Computed values

[r2SCAN+rVV10] NpCaKBr₆ (P-31c, trigonal): ΔE_hull = 45 meV/atom, E_coh per atom = 3.93 eV per atom, crystal density = 4.03 g/cm^3, heat of formation with spin-orbit effects included = -2.016 eV per atom
[r²SCAN] InGeBi (Pnma, orthorhombic), in the InSnBi lattice: mean nearest-neighbour (NN) spacing = 2.941 Å, average Ge-site bond length (10 nearest neighbors) = 3.370 Å